Computed values

| compound | symmetry | system | functional | remark | result |
|---|---|---|---|---|---|
| MgIn$_2$N$_2$ | P6$_3$/mmc | - | r2SCAN+rVV10 | - | energy of formation -0.4 eV per atom |
| hexagonal Ta$_2$AlC(0001)/cubic copper(100), fit 2 | - | - | r2SCAN+rVV10 | - | work of separation 4.44 J/m²; shortest distance across 2.51 Å; contact potential 0.556 eV |
| NaSeH | R3m | - | r2SCAN | - | volume 19 Å³ per atom |
| VNb$_5$N$_6$ | R32 | - | PBEsol | - | density of states within about 0.4 eV of the Fermi level 0.175 states/eV per atom; shear modulus (Hill average) 225.5 GPa; Young's modulus (Hill average) 553.2 GPa; elastic constant C11 595.9 GPa; elastic constant C12 222.3 GPa; elastic constant C13 148.0 GPa |
| Mg2CrV3O8 | R-3 | at 300 K | r2SCAN+U | - | cubic forces at classical thermal displacements percent of harmonic 15; four phonon percent of heat carrying phonons scattering 2; tunnelling percent of conductivity 1 |
| NiV2O6 | P-1 | - | r2SCAN | without scattering by spins | lattice thermal conductivity along a at 300 K by the Boltzmann equation in r2SCAN 6.79 W/(m K); lattice thermal conductivity along b at 300 K by the Boltzmann equation in r2SCAN 5.64 W/(m K); lattice thermal conductivity along c at 300 K by the Boltzmann equation in r2SCAN 6.54 W/(m K); mean lattice thermal conductivity with one isotope of each element at 300 K by the Boltzmann equation in r2SCAN 6.29 W/(m K); lattice thermal conductivity in its best direction at 300 K by the Boltzmann equation in r2SCAN 7.17 W/(m K) |
| RhPd3Ge2 | Pmc21 | - | r2SCAN | - | unscreened plasma energy of free electrons 3.09 eV; least unscreened plasma energy over polarisations 2.08 eV; lowest plasmon 17.68 eV; plasmonic quality −ε1/ε2 at 633 nm 0.01; sunlight absorbed by an opaque piece 44 %; daylight through a 10 nm film 24 % |
| Na2LiCeBr6 | P21/c | - | r2SCAN+U | - | magnetisation 0.040 T |
| BAl2N3 | Cc | - | PBEsol | without LO-TO splitting | top optical phonon 848 cm⁻¹ |
| Ta$_2$WVP$_4$ | P$\bar{6}$m2 | - | SevenNet-l3i5 (machine-learned potential) | - | lowest optical phonon at the zone centre (negative if imaginary) 85.24 cm⁻¹ |
| TlGeS$_3$ | P$\bar{3}$1m | - | PET-OMAD-S+D3(BJ) (machine-learned potential) | - | bulk modulus 43 GPa |
| ordered CdSn$_{0.5}$Ge$_{0.5}$As$_2$ | I$\bar{4}$2m | - | r2SCAN+rVV10 | - | energy of formation -0.1 eV per atom |
| TmPtCuSi$_2$ | I$\bar{4}$m2 | - | r2SCAN | 4f moments left out | net moment 0.0 μB per atom |
| TaCu$_3$Po$_3$Se | Cm | - | r2SCAN | - | bulk modulus 44 GPa |
| TiNb | P4/mmm | (110) surface plane, 12.1 Å thin film | HSE12 | - | work function 4.9 eV |
| SrCd$_2$Ga$_2$ | I4/mmm | - | r2SCAN | - | plasma frequency 5.64 eV; rms Fermi velocity 9.48 ×10⁵ m/s; resistivity times mean free path 14.9 ×10⁻¹⁶ Ω m²; lowest plasma frequency 5.12 eV; highest plasma frequency 6.57 eV; resistivity times mean free path along best axis 11.6 ×10⁻¹⁶ Ω m² |
| post-perovskite MgGeO3 | Cmcm | - | r2SCAN | - | Frohlich binding (hole) 326 meV; Frohlich binding (electron) 129 meV |
| Sr$_4$GaSb$_4$ | P4$_2$/nmc | - | r2SCAN+rVV10 | - | unscreened plasma energy of free electrons 1.83 eV; least unscreened plasma energy over polarisations 1.75 eV; lowest plasmon 12.17 eV; sunlight absorbed by an opaque piece 70 %; daylight through a 10 nm film 49 %; width of hyperbolic range 0.00 eV |
| non-crystalline Hf–Y–La–O (28.2 at.% Hf, 3.4 at.% Y, 2.7 at.% La and 65.6 at.% O) | - | - | r2SCAN+rVV10 | a learned potential made the glass | Cahill-Pohl minimum thermal conductivity at 300 K 0.89 W/(m K); Cahill-Pohl minimum thermal conductivity at high temperature 0.98 W/(m K); longitudinal speed of sound 4.74 km/s; transverse speed of sound 2.44 km/s |
| Ba$_2$ScTaO$_6$ | P4/mmm | neutral oxygen-site vacancy (V$_\text{O}$) (next to 2 Ta), calculated in a cell of 40 atoms | r2SCAN | - | mean outward shift of the defect site's first shell of neighbours 0.000 Å; largest shift of a host atom 0.033 Å |
| Pr$_2$NiSn$_6$ | Cmmm | - | r2SCAN, with independent particles | - | film's extinction coefficient k at 365 nm 3.03; film's refractive index n at 365 nm 2.55 |
| omeiite (OsAs2) | Pnnm | - | HSE06 with spin–orbit coupling | - | undoped conductivity over relaxation time (a, 600 K) 0.00013 ×10¹⁸ per Ω m s; undoped conductivity over relaxation time (a, 900 K) 0.011 ×10¹⁸ per Ω m s; undoped conductivity over relaxation time (b, 600 K) 6e-05 ×10¹⁸ per Ω m s; undoped conductivity over relaxation time (b, 900 K) 0.0066 ×10¹⁸ per Ω m s; undoped conductivity over relaxation time (c, 600 K) 0.00012 ×10¹⁸ per Ω m s; undoped conductivity over relaxation time (c, 900 K) 0.012 ×10¹⁸ per Ω m s |
| FrRa$_2$Cr$_2$F$_{11}$ | I4/mmm | - | HSE06 | - | calculated band gap 5.9 eV |
| CeSi | Pnma | - | r2SCAN | - | site moments (Ce) 1.09 μB |
| Ta$_2$Mn | I4/mmm | neutral tantalum-site vacancy (V$_\text{Ta}$), supercell size: 27 atoms, chemical potential limit: Ta-rich | r2SCAN-L | doubtful: it includes the strain energy of another functional's geometry | defect formation energy 4.2 eV |
| SrAg$_2$In$_2$ | I4/mmm | - | r2SCAN | - | plasma frequency 5.10 eV; rms Fermi velocity 7.84 ×10⁵ m/s; resistivity times mean free path 16.1 ×10⁻¹⁶ Ω m²; lowest plasma frequency 4.92 eV; highest plasma frequency 5.46 eV; resistivity times mean free path along best axis 16.0 ×10⁻¹⁶ Ω m² |
| Li2InGaSe4 | I-4 | - | HSE06 | without LO-TO splitting | top optical phonon 346 cm⁻¹ |
| tetragonal LiNH$_2$ | - | - | r2SCAN shifted to the HSE06 gap | - | refractive index at long wavelengths 1.59; electronic permittivity 2.53; refractive index at 589 nm 1.61; birefringence at long wavelengths 0.005; birefringence at 589 nm 0.007; Abbe number 45 |
| ScPSe2S2 | P-1 | at 300 K | r2SCAN+rVV10 | - | cubic forces at classical thermal displacements percent of harmonic 17; four phonon percent of heat carrying phonons scattering 6; tunnelling percent of conductivity 5 |
| Fm-3m ScS(100) on Fm-3m SrO(100) | - | - | r2SCAN+rVV10 with HSE06 band edges | this method failed a lab check: a barrier's change between two metals on one substrate | electron barrier -0.0539 eV; hole barrier 4.83 eV |
| NaPd(SO$_4$)$_2$ | C2/m | - | r2SCAN | - | electron mass (along b) 0.78 m_e; electron mass (along a) 5.5 m_e |
| eta-carbide-type Ti$_3$Cu$_3$O | - | - | r2SCAN | - | wavelength (dip in reflectance) 390 nm; reflectance (dip in reflectance) 47 % |